Computed values

Crystal & Method & Remark & Electron barrier [eV] & Hole barrier [eV] \\
\hline
body-centered cubic K(110)/cubic NaF(100) contact, fit 2 & r2SCAN+rVV10 with HSE06 band edges & this method failed a lab check: a barrier's change between two metals on one substrate & 1.59 & 7.25 \\